According to DFT-PBEsol, RhLiS$_2$ (R$\bar{3}$m) (remark: doubtful) has an electron effective mass of 0.73 m_0.

According to r²SCAN+D3(BJ), ZnO (P3m1) (under biaxial strain of +3.6% in the (0001) plane, other dimensions fixed) has an electron effective mass of 0.17 m_0. In the lab, unstrained ZnO (phase not stated) shows an electron mass of 0.24 m_e (single crystal, bare mass, above LO phonon frequency, Faraday effect).

According to r²SCAN+U, NiCd$_2$TeO$_6$ (P2$_1$/c) has an electron effective mass of 0.25 m_0.

At the r²SCAN+U level, AmCrLiF$_6$ (P2$_1$/c) shows an electron effective mass of 10.00 m_0.

At the vdW-DF-cx level, AlLiCs$_2$Cl$_6$ (Fm$\bar{3}$m) shows an electron effective mass of 0.52 m_0.

At the DFT-r2SCAN level, NaCuAlF6 (P-31c) shows an electron effective mass of 31.00 m_0.

At the r²SCAN+U level, Co$_3$C$_2$O$_{10}$Se$_2$ (C2/m) shows an electron effective mass of 2.80 m_0.

At the DFT-r2SCAN level, PdSiS (Pca2$_1$) shows an electron effective mass of 0.19 m_0.

At the r²SCAN+U+rVV10 level, MoTlCsBr$_6$ (P$\bar{3}$1c) shows an electron effective mass of 9.50 m_0.

At the rMS-RPBEl level, K2ZrTiO6 (Cm) (1 + 1 superlattice) shows an electron effective mass of 1.54 m_0.

According to r²SCAN+D3(BJ), C$_8$H$_6$Se$_2$ (P2$_1$/c) (at 4 GPa) (remark: doubtful: two programs disagree under rVV10) has an electron effective mass of 1.51 m_0.

According to DFT-PBEsol, Cr$_2$InNaO$_8$ (C2/m) has an electron effective mass of 2.16 m_0.

At the r²SCAN+U level, NiAgF$_3$ (Pnma) shows an electron effective mass of 0.47 m_0.

According to DFT-PBEsol, KNaPH (P3m1) (-1.5% uniaxial strain along [11-20]) has an electron effective mass of 0.27 m_0.

At the r²SCAN+U+rVV10 level, C2H14CuF8N2O4V2 (P-1) shows an electron effective mass of 21.00 m_0.

At the r²SCAN+rVV10 level, NbCs$_2$Br$_6$ (Fm$\bar{3}$m) shows an electron effective mass of 3.10 m_0.